First-principles data

* Pb<sub>2</sub>Sn<sub>3</sub>Si<sub>3</sub> (Amm2), at 2 gigapascals: PBEsol (remark: without LO-TO splitting) ω<sub>max</sub>(Γ) 406 1/cm
* Rh<sub>3</sub>P<sub>2</sub> (P-4m2): r²SCAN (remark: has imaginary modes; without LO-TO splitting) ω<sub>max</sub>(Γ) 413 1/cm
* AlPSe3 (C2/m): r2SCAN+D3(BJ) (remark: without LO-TO splitting) ω<sub>max</sub>(Γ) 418 1/cm
* PdPtCl6 (R-3): r²SCAN (remark: without LO-TO splitting) ω<sub>max</sub>(Γ) 302 1/cm
* La<sub>3</sub>Si<sub>6</sub>N<sub>11</sub> (P4bm): r²SCAN (remark: without LO-TO splitting) ω<sub>max</sub>(Γ) 1144 1/cm
* SrAuScSe3 (P21/m): r²SCAN (remark: has imaginary modes; without LO-TO splitting) ω<sub>max</sub>(Γ) 253 1/cm
* Al<sub>2</sub>In<sub>5</sub>AsSb<sub>6</sub> (R3m): r²SCAN (remark: without LO-TO splitting) ω<sub>max</sub>(Γ) 349 1/cm
* Bi<sub>2</sub>Sr<sub>2</sub>Se<sub>5</sub> (P-3m1): r2SCAN+rVV10 (remark: without LO-TO splitting) ω<sub>max</sub>(Γ) 195 1/cm
* Nb2CuSi2 (Immm): HSE06 (remark: without LO-TO splitting) ω<sub>max</sub>(Γ) 457 1/cm
* Zn3N2 (Ia-3): r²SCAN (remark: without LO-TO splitting) ω<sub>max</sub>(Γ) 566 1/cm
* Al<sub>2</sub>Ru<sub>2</sub>Ge (P-3m1), lattice fixed to that of Co<sub>2</sub>Al<sub>2</sub>Ge: HSE06 (remark: without LO-TO splitting) ω<sub>max</sub>(Γ) 469 1/cm
* Sb<sub>2</sub>Se<sub>2</sub>Te (R3m): r2SCAN+D3(BJ) (remark: without LO-TO splitting) ω<sub>max</sub>(Γ) 196 1/cm
* GaV<sub>2</sub>C (P6<sub>3</sub>/mmc): HSE06 (remark: without LO-TO splitting) ω<sub>max</sub>(Γ) 716 1/cm
* Al<sub>2</sub>Ga<sub>2</sub>PSb<sub>3</sub> (P3m1): r²SCAN (remark: without LO-TO splitting) ω<sub>max</sub>(Γ) 415 1/cm
* Ir<sub>7</sub>Ti (Fm-3m), (001) plane strained biaxially by -2%: GFN1-xTB (tight binding) (remark: without LO-TO splitting) ω<sub>max</sub>(Γ) 197 1/cm
* ZrKCsF<sub>6</sub> (P312): PBEsol (remark: without LO-TO splitting) ω<sub>max</sub>(Γ) 559 1/cm